Computed values

formula & space group & case & theory & remark & surface formation energy [J/m^2] \\
\hline
WAs2 & Cmc21 & (010) surface, 5.9 Å film & PET-OMat-S (machine-learned potential) & - & 0.68 \\
GaAl$_3$N$_2$P$_2$(11$\bar{2}$0) & P3m1, #156 & 8.7 Å thick layer & PBEsol & - & 0.48 \\
Y$_7$In$_3$N$_2$(010) & Cmmm, #65 & outermost layer Y, subsurface In & r2SCAN & - & 0.66 \\
Li$_4$LaP$_2$(10$\bar{1}$7) & R$\bar{3}$m, #166 & - & r2SCAN & - & 0.77 \\
IrB(100) & Cmcm, #63 & 10.1 Å thick layer & PBEsol & - & 2.61 \\
Ag$_2$SiO$_3$(001) & P2$_1$2$_1$2$_1$, #19 & outermost layer Ag, subsurface O & r2SCAN & - & 0.73 \\
chalcopyrite CdSiSb$_2$(116) & - & - & r²SCAN+rVV10 & - & 0.65 \\
Os$_3$Si$_4$P$_3$(211) & Im$\bar{3}$m, #229 & - & r2SCAN & - & 1.50 \\
CoTcO$_3$(01$\bar{1}$5) & R3c, #161 & - & r2SCAN & may be polar & 1.64 \\
Sn$_4$Bi$_3$(321) & I$\bar{4}$3d, #220 & - & r²SCAN+rVV10 & perhaps lowered by a distortion & 0.47 \\
Zr$_6$TaSbO$_{17}$(811) & Ima2, #46 & - & r2SCAN & may be polar & 1.47 \\
Na$_2$BaO(114) & I4/mmm, #139 & - & r2SCAN & - & 0.29 \\
CsSc9Hf5S24 & P2/m & (001) surface & r²SCAN+rVV10 & - & 0.11 \\
Cu$_3$TaTe$_3$S(10$\bar{1}$1) & R3m, #160 & - & r²SCAN+rVV10 & may be polar & 0.69 \\
Ca$_5$MgS$_6$(010) & C2/m, #12 & 17.7 Å thick layer & HSE06 & - & 0.94 \\
ThCo$_3$(01$\bar{1}$8) & R$\bar{3}$m, #166 & - & r2SCAN & - & 1.61 \\
BaAg$_2$Te$_2$(201) & Pnma, #62 & - & r²SCAN+rVV10 & may be polar & 0.60 \\
CuGaGeSiP4 & I-4 & (110) surface & r2SCAN & may be polar & 1.01 \\
Ca$_6$AuZn$_5$(100) & Cmmm, #65 & 7.7 Å thick layer & r2SCAN & - & 0.76 \\
SrTe3O8 & P42/m & (110) surface & r²SCAN+rVV10 & - & 0.81 \\
La$_2$NS(01$\bar{1}$5) & R$\bar{3}$m, #166 & - & r2SCAN & - & 0.74 \\
vysotskite (PdS) & P42/m & (210) surface & r2SCAN & - & 0.97 \\
CaAg$_2$GeS$_4$(100) & I222, #23 & 13.5 Å thick layer & PBEsol & - & 0.21 \\
Hg2TeI2 & I-42d & (312) surface & r²SCAN+rVV10 & - & 0.11 \\